DFT results

M'-type GdTaO4(11-1) covered by tetragonal Nb5Se4(110) | r2SCAN+rVV10 (remark: this method failed a lab check: work of separation) | work of separation: 0.974 J/m²
Ti7W6 (R-3m, #166) | SCAN+rVV10 (remark: doubtful: it includes the strain energy of another functional's geometry) | formation energy: 0.03 eV per atom
CsMoO2F3 (Imma, #74) | r2SCAN + SOC | r2SCAN gap with the coupling: 3.91 eV
TaS2 (R-3m), at 1.5 GPa | DFT (LDA) | density of states within about 0.2 eV of the Fermi level: 0.523 states/eV per atom
filled skutterudite NpFe4P12 | DFT-r2SCAN | site moments (Np): 3.19 μB | site moments (Fe): -0.11 μB
NiIn2 (Fm-3m, #225) | OFR2 (remark: doubtful) | density of states within about 0.4 eV of the Fermi level: 0.410 states/eV per atom
Cd3MgS3Te (R3m, #160) | DFT-PBEsol | hole mass (harmonic mean over directions): 0.323 m_e | shear modulus (Hill average): 15.96 GPa | Young's modulus (Hill average): 43.55 GPa | elastic constant C11: 79.02 GPa | elastic constant C12: 42.50 GPa
MgCd3Zn2Se6 (P3m1) | DFT-r2SCAN | formation energy: -0.88 eV per atom
La2MgRh3As4 (P-4m2, #115) | DFT-r2SCAN | mean Bader basin volume (La): 21.6 Å³ | mean Bader basin volume (Mg): 6.0 Å³ | mean Bader basin volume (Rh): 19.8 Å³ | mean Bader basin volume (As): 21.3 Å³
Sr2BeAs2 (Cmc21, #36), keeping the Sr2BeP2 lattice | DFT-r2SCAN | lowest optical phonon at the zone centre (negative if imaginary): 65.62 cm⁻¹
Eu2ScNbO7 (Imma) | DFT-r2SCAN | magnetisation: 0.98 T
RaO (P63/mmc, #194), (11-20)-oriented surface, t_film = 3.9 Å | DFT-HSE06 | mean distance to the nearest neighbour: 2.616 Å | distance between the film's outermost nuclei: 2.096 Å | shortest distance between two atoms: 2.616 Å